Computed values

r2SCAN run on tetragonal La2RhPt3P4 in P-4m2 finished: formation enthalpy = -1.15 eV atom⁻¹
r2SCAN run on tetragonal In3AlP4 in I-42m finished: formation enthalpy = -0.47 eV atom⁻¹
r2SCAN run on LaCu2Au in Cmcm finished: principal component of the electric field gradient at the lanthanum site = 5.34 ×10²¹ V/m², asymmetry parameter η of the La EFG tensor = 0.23, absolute value of eQV_zz/h at the lanthanum nucleus = 26.6 MHz, highest-frequency La NQR line = 5.67 MHz, principal component of the electric field gradient at the copper site = -2.09 ×10²¹ V/m², asymmetry parameter η of the Cu EFG tensor = 0.24
r2SCAN+rVV10 with HSE06 band edges run on cubic CdTe(110)/cubic FeSi(110) heterojunction finished: valence band offset of CdTe with respect to FeSi = -0.606 eV, conduction band offset of CdTe with respect to FeSi = -0.770 eV